- Y2RhCu2 [C2/m]: r2SCAN elastic constant C11 119 GPa, elastic constant C12 64.9 GPa, elastic constant C13 74.5 GPa, elastic constant C22 120 GPa, elastic constant C23 80.9 GPa, elastic constant C33 107 GPa
- single-layer α-In2Se3 (octahedral In down) contacted by V(100): r²SCAN+rVV10 with HSE06 band edges (remark: the sheet didn't stay whole; this method failed a lab check: a barrier's change between two contacts, against spectra) electron Schottky barrier 0.110 eV, hole Schottky barrier 1.43 eV
- Cr2Pd4Au3 [C2/m]: r2SCAN mean Bader charge on chromium atoms 1.04 e, mean Bader charge on palladium atoms -0.23 e, mean Bader charge on gold atoms -0.39 e
- La3Au2 [I4/mmm]: HSE06 cell volume per atom 29 A^3/atom
- Ba2PbTiO6 [Pmc2_1]: G0W0 from r²SCAN calculated G0W0 quasiparticle gap used in the ionisation rate calculation 2.06 eV, hole energy at the onset of rapid impact ionization from G₀W₀ 3.6 eV, G0W0 electron lifetime at 15 eV above the CBM 1.50 fs
- Tb3CuSiSe7 [P6_3], Mg on the Cu site, in the growth limit that most favours this defect: r²SCAN with HSE06 band edges formation energy E_f of the defect with charge +1 for a Fermi level at the top of the valence band -0.39 eV, formation energy E_f of the defect with charge 0 for a Fermi level at the top of the valence band 1.93 eV
- Y5GeSe4 [I4/m]: r2SCAN imaginary dielectric function ε_2 (interband only) at 3 eV 5.8, imaginary dielectric function ε_2 (interband only) at 5 eV 6.7
- Hf4TiRh3 [Pmmm]: r2SCAN elastic constant C11 224 GPa, elastic constant C12 128 GPa, elastic constant C13 130 GPa, elastic constant C22 219 GPa, elastic constant C23 135 GPa, elastic constant C33 230 GPa